K$_2$H$_6$GeO$_6$ (space group R$\bar{3}$, No. 148) by GGA-PBEsol -> conventional cell volume (hexagonal axes, Z = 3) 425.4 Å³, volume per atom 9.453 Å³
Ti$_2$CuIn (space group P4/mmm, No. 123) by SevenNet-l3i5 (machine-learned potential) -> conventional cell volume (4 atoms) 67.01 Å³
Ba$_3$MgTe$_2$S$_3$ (space group P$\bar{6}$2m, No. 189) by r2SCAN+rVV10 -> conventional cell volume (18 atoms) 543.2 Å³, volume per atom 30.18 Å³
antifluorite K$_2$Te by GGA-PBE -> conventional cell volume 561.4 Å³, number of formula units Z 4
NbPtBe (space group P$\bar{6}$2m, No. 189) by r²SCAN -> conventional cell volume 123.1 Å³, number of formula units Z 3, volume per atom 13.68 Å³
graftonite Fe$_3$(PO$_4$)$_2$ by r2SCAN+U -> conventional cell volume 605.8 Å³, number of formula units Z 4
Ti6InBi (space group Pm-3) by GGA-PBEsol -> conventional cell volume (8 atoms) 141.5 Å³
cadmium dolomite (MgCdC$_2$O$_6$) by MACE-MPA-0 (machine-learned potential) -> conventional cell volume (hexagonal axes, 30 atoms) 322.2 Å³
Cu$_2$Hg(CN)$_4$ (space group Pm, No. 6) by r2SCAN+rVV10 -> conventional cell volume (Z = 1) 175.3 Å³
Na$_4$AgI$_5$ (space group Immm, No. 71) by r²SCAN -> conventional cell volume (20 atoms) 651.1 Å³
Sr$_3$N$_2$Te (space group P4/mmm, No. 123) by r²SCAN -> conventional cell volume (Z = 1) 152.6 Å³, volume per atom 25.43 Å³
In$_2$PBi (space group I$\bar{4}$2d, No. 122) by HSEsol -> conventional cell volume (Z = 4) 484.7 Å³
antiperovskite Fe$_3$RhN by MACE-MPA-0 (machine-learned potential) -> conventional cell volume (Z = 1) 57.33 Å³
YSc (space group P-6m2) by PET-OMat-S (machine-learned potential) -> conventional cell volume (Z = 1) 57.41 Å³, volume per atom 28.71 Å³
PbCaNbSnO$_6$ (space group F$\bar{4}$3m, No. 216) by SevenNet-0 (machine-learned potential) -> conventional cell volume (40 atoms) 551.8 Å³
thortveitite-type Mn$_2$P$_2$O$_7$ (space group C2/m, No. 12) by r²SCAN -> conventional cell volume (22 atoms) 252.1 Å³, volume per atom 11.46 Å³